Calculated properties

| Crystal | Symmetry | Functional | Convex hull distance ΔE_hull [meV per atom] | Cohesive energy [eV atom⁻¹] | Density of states at the Fermi energy [per eV per atom] | Band value of the electronic specific heat coefficient [mJ/(mol K²)] | Crystal density [g cm⁻³] | SOC-corrected formation energy [eV atom⁻¹] |
|---|---|---|---|---|---|---|---|---|
| Y2W3Si4 | P2_1/c | DFT-r2SCAN | 0.0 | 6.19 | 0.27 | 5.67 | 9.32 | -0.525 |